Simulation summary

At the DFT (r2SCAN) level, PuTh2LaS4 in P2/m, no. 10 shows an atomic volume of 23.7 A^3/atom.